Computed values

tetragonal Ga2CuTi (P4/mmm, no. 123) was studied in r2SCAN+D3(BJ)-ATM, where its volume of the unit cell (4 atoms) equals 56.33 Å³. monoclinic Ta4CN3 (P2/m, no. 10) was studied in HSE06, where its unit cell volume (Z = 1) equals 84.70 Å³. Within PBEsol, tetragonal CuAgTi4 (P4/mmm, no. 123) is found to have a volume of the unit cell of 94.17 Å³, a number of atoms in the cell of 6 and a volume per atom of 15.70 Å³. tetragonal Ag5Hf (P4/mmm, no. 123) was studied in MACE-MPA-0 (machine-learned potential), where its cell volume V equals 112.1 Å³ and its number of atoms in the cell equals 6. Within PET-OMAD-S+D3(BJ) (machine-learned potential), tetragonal In2GeS (I-42d, no. 122) is found to have a unit-cell volume of 426.9 Å³ and a number of formula units Z of 4. Within MACE-MPA-0+D3(BJ) (machine-learned potential), cubic OsCa2H6 (Fm-3m, no. 225) is found to have a unit cell volume of 365.6 Å³ and a number of formula units Z of 4. Within optPBE-vdW, cubic Pd3Hf (Pm-3m, no. 221) is found to have a cell volume V of 64.93 Å³ and a number of formula units Z of 1. orthorhombic Ni3Co2Rh2Ir (Fmmm, no. 69) was studied in r2SCAN, where its unit-cell volume (32 atoms) equals 391.4 Å³. Within HSE06, triclinic GaAlBaO4 (P1, no. 1) is found to have a conventional cell volume (Z = 2) of 216.2 Å³ and a volume per atom of 15.44 Å³. Pt3Li (Pm-3m) was studied in rVV10, where its cell volume V equals 59.99 Å³, its number of formula units Z equals 1 and its volume per atom equals 15.00 Å³. Within rMS-RPBEl, BaNiZnF6 (P312) is found to have a unit cell volume of 146.1 Å³ and a number of formula units Z of 1. Within PBEsol, monoclinic CsCl2 (C2/m, no. 12) is found to have a volume of the unit cell of 451.7 Å³, a number of atoms in the cell of 12 and a volume per atom of 37.64 Å³. galena (lead sulfide) (Fm-3m, no. 225) was studied in PET-MAD-S 1.6 (machine-learned potential), where its unit-cell volume equals 214.2 Å³ and its number of formula units Z equals 4. Within r2SCAN, tetragonal MgSrSb (I4/mmm, no. 139) is found to have a unit cell volume of 356.6 Å³ and a number of formula units Z of 4. Within SCAN+rVV10, NaTiSe2 (I-4m2) is found to have a volume of the unit cell of 192.9 Å³ and a number of formula units Z of 2. Na2TlAsSe4 (I-42m) was studied in PET-OMat-S (machine-learned potential), where its volume of the unit cell equals 489.3 Å³, its number of atoms in the cell equals 16 and its volume per atom equals 30.58 Å³. Within r2SCAN, triclinic Cu2Ba2Se3 (P-1, no. 2) is found to have a unit cell volume of 859.9 Å³ and a number of formula units Z of 4. hexagonal Co12Er2P7 (P-6, no. 174) was studied in r2SCAN, where its cell volume (Z = 1) equals 245.3 Å³ and its volume per atom equals 11.68 Å³. cubic Sn3Y4 (I-43d, no. 220) was studied in r2SCAN, where its cell volume (28 atoms) equals 804.4 Å³. Within MACE-MPA-0 (machine-learned potential), rhombohedral Fe2AsCl (R3m, no. 160) is found to have a cell volume (hexagonal axes) of 206.1 Å³, a number of formula units Z of 3 and a volume per atom of 17.17 Å³. cubic zinc peroxide was studied in PET-MAD-S 1.6+D3(BJ) (machine-learned potential), where its cell volume V equals 114.9 Å³ and its number of formula units Z equals 4. rhombohedral SrAl2O7B2 (R32, no. 155) was studied in r2SCAN+rVV10, where its unit cell volume (hexagonal axes) equals 498.2 Å³ and its number of atoms in the cell equals 36. monoclinic LiBH3 (P2_1/c, no. 14) was studied in r2SCAN+rVV10, where its conventional cell volume equals 145.4 Å³ and its number of atoms in the cell equals 20. Within r2SCAN+rVV10, orthorhombic UZnCsTe3 (Cmcm, no. 63) is found to have a volume of the conventional unit cell (24 atoms) of 892.3 Å³. orthorhombic Cd2MgS2Se (Imm2, no. 44) was studied in HSE06, where its unit-cell volume (Z = 2) equals 308.2 Å³. orthorhombic Sn2YLuBaSe (Pmmn, no. 59) was studied in r2SCAN+rVV10, where its conventional cell volume equals 350.0 Å³, its number of atoms in the cell equals 12 and its volume per atom equals 29.17 Å³. Within PBEsol, tetragonal SnInPd2Sr (P4/nmm, no. 129) is found to have a unit cell volume of 227.8 Å³, a number of formula units Z of 2 and a volume per atom of 22.78 Å³. tetragonal germanium dioxide (I4_1/amd, no. 141) was studied in PBE+D3, where its cell volume (Z = 4) equals 130.6 Å³ and its volume per atom equals 10.89 Å³. Within r2SCAN, rhombohedral Ca4AsCl5 (R-3m, no. 166) is found to have a cell volume V (hexagonal axes) of 3290 Å³, a number of formula units Z of 12 and a volume per atom of 27.42 Å³. orthorhombic AlInSb2 (C222, no. 21) was studied in MACE-MPA-0 (machine-learned potential), where its conventional cell volume equals 208.5 Å³, its number of formula units Z equals 2 and its volume per atom equals 26.06 Å³. Within MACE-MPA-0 (machine-learned potential), orthorhombic ordered GaP0.5As0.5 (Pmc2_1, no. 26) is found to have a cell volume of 178.5 Å³, a number of atoms in the cell of 8 and a volume per atom of 22.32 Å³. CaNi3Al2 (P6/mmm) was studied in LDA, where its cell volume V equals 85.52 Å³ and its number of atoms in the cell equals 6.